| compound | symmetry | method | remark | result |
|---|---|---|---|---|
| Cd5S3Se2 | Imm2 | DFT (PBEsol) | - | unit cell volume 520.0 Å³; number of formula units Z 2 |
| Hf2N3Zr2 | I4/mmm | DFT (PBEsol) | - | unit cell volume (Z = 2) 186.0 Å³ |
| Ir2Zr | Pnma | DFT (r2SCAN) | - | unit cell volume 195.2 Å³; number of formula units Z 4 |
| Fe2O6Sr | P-31m | DFT (PBEsol) | not the ground state | unit cell volume (Z = 1) 109.7 Å³ |
| O6TiV2 | C2/m | r2SCAN+U | - | unit cell volume 837.4 Å³; number of formula units Z 8 |
| Co2Ge3Sc3 | Cmcm | DFT (r2SCAN) | - | unit cell volume (32 atoms) 522.2 Å³; volume per atom 16.32 Å³ |
| AsIn3P2 | Imm2 | GFN1-xTB (tight binding) | - | unit cell volume 324.2 Å³; number of atoms in the cell 12; volume per atom 27.02 Å³ |
| Al4AuPd3Sr2 | P-4m2 | DFT (r2SCAN) | - | unit cell volume 204.0 Å³; number of atoms in the cell 10; volume per atom 20.40 Å³ |
| F5PuSr | C2/c | r2SCAN+U | - | unit cell volume (28 atoms) 412.7 Å³; volume per atom 14.74 Å³ |
| ordered MgAs0.5P3.5 | P1 | DFT (r2SCAN) | - | unit cell volume (10 atoms) 200.9 Å³; volume per atom 20.09 Å³ |
| Br4Mo3S7 | C2/m | r2SCAN+D4 | - | unit cell volume 1564 Å³; number of formula units Z 4; volume per atom 27.92 Å³ |
| AgBiCl6Cs2 double perovskite | Fm-3m | BLYP | - | unit cell volume 1406 Å³; number of atoms in the cell 40 |
| CaZn2PBi | Pmmm | DFT (PBEsol) | - | unit cell volume (Z = 1) 113.9 Å³; volume per atom 22.79 Å³ |
| tetragonal As2BaNi2 | - | DFT (PBE) | - | unit cell volume 205.1 Å³; number of atoms in the cell 10 |
| DyInO3 | Pnma | DFT (r2SCAN) | - | unit cell volume 257.6 Å³; number of formula units Z 4 |
| orthorhombic N5Ta3 | - | PET-OMat-S (machine-learned potential) | - | unit cell volume (32 atoms) 416.4 Å³ |
| Ga6AlPSb6 | Imm2 | r2SCAN+rVV10 | - | unit cell volume (28 atoms) 760.2 Å³ |
| Hf2InNb | P4/mmm | r2SCAN+rVV10 | - | unit cell volume 82.52 Å³; number of formula units Z 1 |
| AgAsSe2 | R-3m | DFT (r2SCAN) | - | unit cell volume (hexagonal axes, Z = 3) 257.4 Å³ |
| β-Al2O5Ti | - | DFT (r2SCAN) | - | unit cell volume (32 atoms) 324.7 Å³ |
| cubic CdSe | F-43m | PBEsol+D3(BJ) | - | unit cell volume (Z = 4) 216.4 Å³ |
| 1T-Se2Sn | P-3m1 | PET-OMat-S+D3(BJ) (machine-learned potential) | - | unit cell volume (3 atoms) 77.16 Å³; volume per atom 25.72 Å³ |
| NbNi | P4/nmm | r2SCAN+rVV10 | - | unit cell volume (Z = 2) 57.04 Å³; volume per atom 14.26 Å³ |
| hexagonal CuS | - | PET-OMat-S (machine-learned potential) | - | unit cell volume 205.3 Å³; number of atoms in the cell 12 |